{"compound": "sodium magnesium hydride (NaMgH₃)", "space_group": "R3̄c, no. 167", "method": "r2SCAN+rVV10", "unit cell volume (hexagonal axes, Z = 6) [Å³]": 328.2}
{"compound": "CsHgBr₃", "space_group": "Pm3̄m, no. 221", "method": "r²SCAN", "unit cell volume [Å³]": 176.6, "number of atoms in the cell": 5}
{"compound": "K₂AgAsSe₄", "space_group": "Fddd, no. 70", "method": "r2SCAN+rVV10", "unit cell volume [Å³]": 1860, "number of formula units Z": 8}
{"compound": "TiMo₂ReS₈", "space_group": "P3m1, no. 156", "method": "PBE+D3(BJ)", "unit cell volume (12 atoms) [Å³]": 209.0}
{"compound": "W₁₃PbAs₂", "space_group": "P4/mmm, no. 123", "method": "r²SCAN", "unit cell volume (Z = 1) [Å³]": 271.2}
{"compound": "Hf3GeO8", "space_group": "C2/m", "method": "MACE-MPA-0 (machine-learned potential)", "unit cell volume (Z = 2) [Å³]": 286.7, "volume per atom [Å³]": 11.94}
{"compound": "Zn2GeSiP4", "space_group": "I-4", "method": "r2SCANh", "unit cell volume [Å³]": 309.9, "number of atoms in the cell": 16}
{"compound": "alpha-aluminium fluoride", "space_group": "R3̄c, no. 167", "method": "PBEsol", "unit cell volume (hexagonal axes) [Å³]": 265.8, "number of formula units Z": 6, "volume per atom [Å³]": 11.08}
{"compound": "NaGaBr4", "space_group": "Cmcm", "method": "LDA", "unit cell volume (24 atoms) [Å³]": 741.3}
{"compound": "Rb₂Si₄O₉", "space_group": "R3̄m, no. 166", "method": "r²SCAN", "unit cell volume (hexagonal axes, Z = 3) [Å³]": 592.2}
{"compound": "ordered Ga₀.₅In₀.₅N", "space_group": "R3m, no. 160", "method": "PBEsol", "unit cell volume (hexagonal axes) [Å³]": 160.9, "number of atoms in the cell": 12, "volume per atom [Å³]": 13.41}
{"compound": "Cu₂InAlSe₃S", "space_group": "P1, no. 1", "method": "r2SCAN+D3(BJ)-ATM", "unit cell volume [Å³]": 175.2, "number of formula units Z": 1}
{"compound": "TaW₃C₄", "space_group": "P6̄m2, no. 187", "method": "r²SCAN", "unit cell volume (8 atoms) [Å³]": 85.28}
{"compound": "Bi₂In₂Te₃Se₂", "space_group": "R3̄m, no. 166", "method": "optB86b-vdW", "unit cell volume (hexagonal axes) [Å³]": 881.0, "number of formula units Z": 3}
{"compound": "ruthenium (Ru)", "space_group": "Im3̄m, no. 229", "method": "SevenNet-0 (machine-learned potential)", "unit cell volume [Å³]": 27.53, "number of atoms in the cell": 2, "volume per atom [Å³]": 13.76}
{"compound": "Ge₇Se₆Te", "space_group": "C2/m, no. 12", "method": "PET-OMat-S (machine-learned potential)", "unit cell volume [Å³]": 656.2, "number of atoms in the cell": 28}
{"compound": "NiSeS", "space_group": "P2₁3, no. 198", "method": "r²SCAN", "unit cell volume (Z = 4) [Å³]": 201.7}
{"compound": "LiHg12", "space_group": "Im-3", "method": "r2SCAN+rVV10", "unit cell volume [Å³]": 621.7, "number of atoms in the cell": 26, "volume per atom [Å³]": 23.91}
{"compound": "FrRbKH₃", "space_group": "C2/m, no. 12", "method": "r2SCAN+rVV10", "unit cell volume (Z = 4) [Å³]": 647.1, "volume per atom [Å³]": 26.96}
{"compound": "NiPt₅Cu₄Ga₂", "space_group": "C2/m, no. 12", "method": "r²SCAN", "unit cell volume (Z = 2) [Å³]": 321.7}
{"compound": "Li2BeSnTe4", "space_group": "I-42m", "method": "r2SCAN+rVV10", "unit cell volume [Å³]": 461.3, "number of formula units Z": 2}
{"compound": "Rb₂SbCl₆", "space_group": "Fm3̄m, no. 225", "method": "PBEsol", "unit cell volume [Å³]": 1024, "number of formula units Z": 4}
{"compound": "Sr3Mn2O8", "space_group": "R-3m", "method": "r²SCAN", "unit cell volume (hexagonal axes) [Å³]": 537.0, "number of formula units Z": 3}
{"compound": "zinc metagermanate (ZnGeO₃)", "space_group": "Pnma, no. 62", "method": "PBEsol", "unit cell volume [Å³]": 187.0, "number of formula units Z": 4}